[vdW-DF2] BCo6Hf2 in No. 225: net moment = 2.71 μB/formula unit
[r2SCAN+rVV10] WTe2 in Pa-3: net moment = 2.03 μB/formula unit
[DFT (r2SCAN)] In14MgO24Tc in No. 1 (remark: the magnetic order is undecided): net moment = 3.00 μB/formula unit
[r2SCAN+rVV10] silver cyanate in No. 11: net moment = 0.00 μB/formula unit
[LDA (VWN)] C15 Mn2Zr in No. 227: net moment = 1.24 μB/formula unit
[r2SCAN+rVV10] S2Sb2Te in No. 160: net moment = 0.00 μB/formula unit
[DFT (r2SCAN)] Cr4F6Mn3O6 in No. 217 (remark: another spin order may be lower): net moment = 27.00 μB/formula unit
[AM05] Au3Fe in No. 59 (remark: another spin order may be lower): net moment = 3.22 μB/formula unit
[r2SCAN+rVV10] HgSb2Si in No. 122: net moment = 0.00 μB/formula unit
[DFT (LDA)] K4Sc14Se21 in C2/m: net moment = 0.00 μB/formula unit
[DFT (r2SCAN)] Ge2Hf5NiTm in No. 38 (remark: 4f moments left out): net moment = 1.18 μB/formula unit
[DFT (LDA)] Ca3Mn2O7 in No. 63 (remark: other calculations of this phase find no net moment): net moment = 6.0 μB/formula unit